We ran r2SCAN on Ca3Tl5Sb (space group P63/mcm) and found that its unit cell volume (18 atoms) is 536.8 Å³.

We ran r²SCAN+rVV10 on monoclinic BaSr₂Pt₃H₁₂ (space group C2/c) and found that its cell volume (72 atoms) is 907.9 Å³ and its volume per atom is 12.61 Å³.

When orthorhombic yttrium tungstate (space group Pbcn) is calculated with r²SCAN+rVV10, the cell volume is 1396 Å³ and the number of formula units Z is 4.

When LiRhGa2 (space group Fm-3m) is calculated with PBEsol, the unit-cell volume is 214.7 Å³ and the number of formula units Z is 4.

We ran SevenNet-l3i5 (machine-learned potential) on orthorhombic ScSiNO₂ (space group Imma) and found that its conventional cell volume is 180.9 Å³, its number of atoms in the cell is 20 and its volume per atom is 9.044 Å³.

We ran r²SCAN+U on K3MgNi2F9 (space group P4/mmm) and found that its cell volume V is 192.6 Å³, its number of formula units Z is 1 and its volume per atom is 12.84 Å³.

We ran r²SCAN-L on monoclinic GaAl₃P₃Sb (space group Cm) and found that its unit cell volume is 358.1 Å³ and its number of formula units Z is 2.

When cubic LaYb (space group Pm3̄m) is calculated with r2SCAN, the volume of the conventional unit cell is 73.10 Å³ and the number of atoms in the cell is 2.

We ran MACE-MPA-0 (machine-learned potential) on cubic BaCrF₆ (space group Fm3̄m) and found that its cell volume is 743.9 Å³ and its number of atoms in the cell is 32.

When InSiS3 (space group P1) is calculated with r2SCAN, the volume of the conventional unit cell is 244.1 Å³ and the number of atoms in the cell is 10.

When Zr2MgIn (space group I4/mmm) is calculated with HSE06, the volume of the unit cell is 173.9 Å³ and the number of atoms in the cell is 8.

We ran HSE06 on cubic germanium monotelluride (space group Fm3̄m) and found that its volume of the unit cell (Z = 4) is 211.1 Å³ and its volume per atom is 26.39 Å³.

When trigonal Ca₂Al₂Te₅ (space group P3̄m1) is calculated with r²SCAN+D3(BJ), the volume of the conventional unit cell (Z = 1) is 293.9 Å³.

We ran PET-OMat-S (machine-learned potential) on NbB (space group I4/mmm) and found that its cell volume V (Z = 2) is 49.45 Å³.

When monoclinic Ba₂N₂Cl (space group C2/c) is calculated with HSE06, the unit cell volume (Z = 4) is 475.3 Å³ and the volume per atom is 23.77 Å³.

We ran MEAM (force field) on orthorhombic Fe₄Co₃Ni (space group Cmmm) and found that its volume of the conventional unit cell (Z = 2) is 185.9 Å³ and its volume per atom is 11.62 Å³.